Computed values

- yttrium aluminum titanium oxide Y$_{3}$Al$_{3}$Ti$_{2}$O$_{12}$ (Ia$\bar{3}$d, No. 230): r²SCAN (remark: the magnetic order is undecided) total spin moment 2.0 μB/formula unit
- calcium nickel germanide CaNiGe (P2$_{1}$/c, No. 14): revTPSS magnetic moment 0.00 μB/formula unit
- Li2O2 (P-6m2): HSE06 magnetic moment 0.00 μB per formula unit
- Cu$_{7}$Zr$_{16}$N$_{16}$Se$_{12}$ (R3m, No. 160): r²SCAN magnetic moment 0.00 μB per formula unit
- Sc3Se3S (I4132): r²SCAN+rVV10 magnetic moment per formula unit 0.00 μB
- titanium platinum antimonide TiPt$_{3}$Sb$_{5}$ (P2$_{1}$/c, No. 14): r²SCAN+rVV10 (remark: the magnetic order is undecided) net magnetic moment 0.00 μB per formula unit
- potassium gold antimonide K$_{3}$Au$_{3}$Sb$_{2}$ (R$\bar{3}$m, No. 166): r²SCAN total spin moment per formula unit 0.00 μB
- Hg$_{2}$As$_{3}$Br (C2/c, No. 15): HSE06 total magnetic moment 0.00 μB per formula unit
- La2Ni9Si (Cmmm): r²SCAN total magnetic moment 1.4 μB/formula unit
- Li4BN2(N3) (Cmmm): r²SCAN net moment per formula unit 0.00 μB
- francium americium chloride Fr$_{2}$AmCl$_{6}$ (I4/mmm, No. 139): r²SCAN+rVV10 net moment per formula unit 5.00 μB
- yttrium nickel rhodium phosphide Y$_{2}$Ni$_{3}$RhP$_{4}$ (P$\bar{4}$m2, No. 115): r²SCAN net moment 0.42 μB/formula unit